According to MACE-MPA-0+D3(BJ) (machine-learned potential), ScBiH₂ClI₃ (P3m1) has a cell volume of 369.8 Å³ and a number of formula units Z of 2.